Q: What does r²SCAN give for Mn3Co5 (Cmmm)?
A: The interband ε2 (3 eV) is 19 and the interband ε2 (5 eV) is 6.9.

Task: estimate the r²SCAN result for ZrTiRh4Zn2 (P4/mmm).
Answer: interband ε2 (3 eV) 21 and interband ε2 (5 eV) 9.2

Task: estimate the r²SCAN result for Ag5Sb (Cmmm).
Answer: interband ε2 (3 eV) 9.6 and interband ε2 (5 eV) 4.9

Q: What does r2SCAN+rVV10 give for TaNi2Te3 (P21/m)?
A: The interband ε2 (0.5 eV) is 23, the interband ε2 (0.75 eV) is 12, the interband ε2 (1 eV) is 9.4, the interband ε2 (1.25 eV) is 9.3, the interband ε2 (1.5 eV) is 10 and the interband ε2 (2 eV) is 14.

Task: estimate the r²SCAN result for CaPt5Ge2 (Immm).
Answer: interband ε2 (0.5 eV) 47, interband ε2 (0.75 eV) 43, interband ε2 (1 eV) 36, interband ε2 (1.25 eV) 31, interband ε2 (1.5 eV) 25 and interband ε2 (2 eV) 21

Q: What does r²SCAN give for MoNi2Pt (Pnma)?
A: The interband ε2 (3 eV) is 30 and the interband ε2 (5 eV) is 8.1.

Q: What does r²SCAN give for Sc2AlSnC (P4/mmm)?
A: The interband ε2 (3 eV) is 17 and the interband ε2 (5 eV) is 8.4.

Task: estimate the r²SCAN result for Mg3RhGa4 (C2/m).
Answer: interband ε2 (0.5 eV) 76, interband ε2 (0.75 eV) 68, interband ε2 (1 eV) 41, interband ε2 (1.25 eV) 31, interband ε2 (1.5 eV) 29 and interband ε2 (2 eV) 23

Q: What does r²SCAN give for LaCuGa5 (P4/mmm)?
A: The interband ε2 (0.5 eV) is 111, the interband ε2 (0.75 eV) is 77, the interband ε2 (1 eV) is 42, the interband ε2 (1.25 eV) is 27, the interband ε2 (1.5 eV) is 35 and the interband ε2 (2 eV) is 28.

Q: What does r²SCAN give for WMo2NiB3 (Cmcm)?
A: The interband ε2 (0.5 eV) is 61, the interband ε2 (0.75 eV) is 61, the interband ε2 (1 eV) is 46, the interband ε2 (1.25 eV) is 35, the interband ε2 (1.5 eV) is 30 and the interband ε2 (2 eV) is 28.

Q: What does r²SCAN give for ScCuP2 (Fmm2)?
A: The interband ε2 (0.5 eV) is 13, the interband ε2 (0.75 eV) is 19, the interband ε2 (1 eV) is 18, the interband ε2 (1.25 eV) is 21, the interband ε2 (1.5 eV) is 19 and the interband ε2 (2 eV) is 21.

Q: What does r²SCAN give for Zr5MnRu4 (P4/mmm)?
A: The interband ε2 (0.5 eV) is 58, the interband ε2 (0.75 eV) is 43, the interband ε2 (1 eV) is 41, the interband ε2 (1.25 eV) is 31, the interband ε2 (1.5 eV) is 26 and the interband ε2 (2 eV) is 23.